We ran HSE06 on B on Ga's site next to C on N's site in wurtzite GaN (space group P63mc) (remark: B_Ga–C_N(+3) has rearranged away from the named sites) and found that its transition level ε(+3/0) measured from the VBM is 0.71 eV and its transition level ε(+3/0) measured down from the CBM is 2.48 eV.
We ran r2SCAN+rVV10 on NdKGeS4 (space group #4) (T/K = 600) and found that its κ_ph ∥ a is 0.75 W/(m K), its b-axis lattice thermal conductivity is 0.60 W/(m K) and its c-axis phonon thermal conductivity k_ph is 0.39 W/(m K).
When Rb2GeBr2I2 (space group #139) is calculated with HSE06, the calculated direct band gap is 1.754 eV, the m_h* (harmonic average over directions) is 0.199 m_e, the Hill shear modulus is 7.07 GPa, the Young's modulus (Voigt–Reuss–Hill average) is 18.28 GPa, the elastic stiffness constant C11 is 36.30 GPa and the elastic stiffness constant C12 is 7.50 GPa.
We ran r2SCAN+rVV10 on Ag3CeCl8 (space group #166) and found that its per-atom electron population of the occupied Ag(4d) states is 9.8, its occupied Ag 4d band center relative to the Fermi level is -2.48 eV, its per-atom electron population of the occupied Ce(5d) states is 1.9, its per-atom electron population of the occupied Ce(4f) states is 1.0, its occupied Ce 4f band center relative to the Fermi level is -1.82 eV and its per-atom electron population of the occupied Cl(3p) states is 5.4.
When La4Rh2Au5 (space group P2/m) is calculated with r²SCAN, the mean atomic volume is 24 Å³/atom.
We ran HSE06 on Cd2Mg3S2Te3 (space group R3m) (+1% biaxial strain in the (0001) plane) and found that its calculated direct band gap is 1.531 eV, its strain energy per atom is 1.431 meV per atom and its mean in-plane normal stress in the tension-positive convention is 0.756 GPa.
When MnGdGe2O7 (space group #67) is calculated with r2SCAN+U, the compression modulus is 150 GPa.
When a vacancy on the Ga sublattice in chalcopyrite In0.5Ga0.5P (space group #122) is calculated with HSE06, the transition level ε(+3/+1) measured from the VBM is 0.30 eV and the transition level ε(+3/+1) measured down from the CBM is 1.66 eV.